Computed values

Within r2SCAN, Y6ZrO12 in R-3 is found to have a molar heat capacity at constant volume at 50 K of 46 J/(mol K), a molar heat capacity at constant volume at 100 K of 154 J/(mol K), a molar heat capacity at constant volume at 200 K of 314 J/(mol K), a molar heat capacity at constant volume at 298 K of 384 J/(mol K), a molar heat capacity at constant volume at 600 K of 448 J/(mol K) and a molar heat capacity at constant volume at 1000 K of 464 J/(mol K).
Within r2SCAN, Sc4NiRh in C2/c is found to have an energy above hull (E_hull) of 61 meV/atom, a cohesive energy of 4.84 eV per atom, a total density of states (TDOS) at EF of 0.94 per eV per atom, an unenhanced Sommerfeld coefficient γ of 13.32 mJ/(mol K²) and a mass density of 4.76 g/cm3.